First-principles data

Crystal	Symmetry	Theory	Result
Cs3Bi2Br9	P-3m1	r²SCAN shifted to the HSE06 gap with spin–orbit coupling	RI (long-wavelength limit) 2.13; ion-clamped dielectric constant 4.52; RI at 589 nm 2.37; long-wavelength refractive-index anisotropy 0.002; birefringence value (Δn) at λ = 589 nm 0.016; optical absorption edge at 1 μm⁻¹ (direct transitions only) 2.42 eV
monoclinic Ca3SmSb3	Cc, #9	r²SCAN+rVV10 shifted to the HSE06 gap	RI (long-wavelength limit) 3.52; ion-clamped dielectric constant 12.4; RI at 589 nm 3.87; long-wavelength refractive-index anisotropy 0.092; birefringence value (Δn) at λ = 589 nm 0.179; optical absorption edge at 1 μm⁻¹ (direct transitions only) 1.18 eV
monoclinic C13H14N4OS	P2_1, #4	r²SCAN+rVV10 shifted to the HSE06 gap	RI (long-wavelength limit) 1.80; ion-clamped dielectric constant 3.23; RI at 589 nm 1.85; long-wavelength refractive-index anisotropy 0.268; birefringence value (Δn) at λ = 589 nm 0.311; reciprocal dispersive power 20
orthorhombic La3GaO6	Cmc2_1, #36	r²SCAN shifted to the HSE06 gap	RI (long-wavelength limit) 1.94; ion-clamped dielectric constant 3.78; RI at 589 nm 1.98; long-wavelength refractive-index anisotropy 0.017; birefringence value (Δn) at λ = 589 nm 0.018; reciprocal dispersive power 41
monoclinic Cs2Y2UTe6	C2/m, #12	r²SCAN+rVV10 shifted to the HSE06 gap	RI (long-wavelength limit) 2.40; ion-clamped dielectric constant 5.75; RI at 589 nm 2.67; long-wavelength refractive-index anisotropy 0.205; birefringence value (Δn) at λ = 589 nm 0.402; optical absorption edge at 1 μm⁻¹ (direct transitions only) 2.33 eV
monoclinic C10H8CoN2S2	C2/c, #15	r²SCAN+rVV10 shifted to the HSE06 gap	RI (long-wavelength limit) 1.89; ion-clamped dielectric constant 3.58; RI at 589 nm 1.97; long-wavelength refractive-index anisotropy 0.264; birefringence value (Δn) at λ = 589 nm 0.312; reciprocal dispersive power 13
monoclinic BaMgSiS4	P2_1/m, #11	r²SCAN shifted to the HSE06 gap	RI (long-wavelength limit) 2.18; ion-clamped dielectric constant 4.74; RI at 589 nm 2.25; long-wavelength refractive-index anisotropy 0.058; birefringence value (Δn) at λ = 589 nm 0.063; reciprocal dispersive power 21
monoclinic Ag6Se2S	C2/c, #15	r²SCAN shifted to the HSE06 gap	RI (long-wavelength limit) 2.84; ion-clamped dielectric constant 8.05; RI at 589 nm 3.34; long-wavelength refractive-index anisotropy 0.117; birefringence value (Δn) at λ = 589 nm 0.324; optical absorption edge at 1 μm⁻¹ (direct transitions only) 1.48 eV
orthorhombic Cs3OsO5	Cmcm, #63	r²SCAN shifted to the HSE06 gap	RI (long-wavelength limit) 1.95; ion-clamped dielectric constant 3.82; RI at 589 nm 2.01; long-wavelength refractive-index anisotropy 0.198; birefringence value (Δn) at λ = 589 nm 0.305; optical absorption edge at 1 μm⁻¹ (direct transitions only) 1.63 eV
K2NF7	P-1	r²SCAN shifted to the HSE06 gap	RI (long-wavelength limit) 1.40; ion-clamped dielectric constant 1.96; RI at 589 nm 1.42; long-wavelength refractive-index anisotropy 0.188; birefringence value (Δn) at λ = 589 nm 0.223; reciprocal dispersive power 30
hexagonal Na3La9O3(BO3)8	P-62m, #189	r²SCAN shifted to the HSE06 gap	RI (long-wavelength limit) 1.83; ion-clamped dielectric constant 3.36; RI at 589 nm 1.86; long-wavelength refractive-index anisotropy 0.059; birefringence value (Δn) at λ = 589 nm 0.063; reciprocal dispersive power 50
Cu3Mo2O9	P-1	r²SCAN shifted to the HSE06 gap	RI (long-wavelength limit) 2.08; ion-clamped dielectric constant 4.35; RI at 589 nm 2.16; long-wavelength refractive-index anisotropy 0.131; birefringence value (Δn) at λ = 589 nm 0.164; reciprocal dispersive power 19
monoclinic FrGdMo2O8	P2/c, #13	r²SCAN+U shifted to the HSE06 gap	RI (long-wavelength limit) 1.97; ion-clamped dielectric constant 3.87; RI at 589 nm 2.01; long-wavelength refractive-index anisotropy 0.027; birefringence value (Δn) at λ = 589 nm 0.027; reciprocal dispersive power 31
Ag2HgSiTe2Se2	Fmm2	r²SCAN+rVV10 shifted to the HSE06 gap	RI (long-wavelength limit) 3.06; ion-clamped dielectric constant 9.34; RI at 589 nm 3.35; long-wavelength refractive-index anisotropy 0.344; birefringence value (Δn) at λ = 589 nm 0.653; optical absorption edge at 1 μm⁻¹ (direct transitions only) 0.96 eV
LiPdGaF6	P-31c	r²SCAN shifted to the HSE06 gap	RI (long-wavelength limit) 1.56; ion-clamped dielectric constant 2.45; RI at 589 nm 1.58; long-wavelength refractive-index anisotropy 0.005; birefringence value (Δn) at λ = 589 nm 0.008; reciprocal dispersive power 39
cubic Cs2KCrBr6	Fm-3m, #225	r²SCAN+U+rVV10 shifted to the HSE06 gap	RI (long-wavelength limit) 1.81; ion-clamped dielectric constant 3.28; RI at 589 nm 1.87; reciprocal dispersive power 18; optical absorption edge at 1 μm⁻¹ (direct transitions only) 3.45 eV; calculated absorption onset relative to the band gap 0.25 eV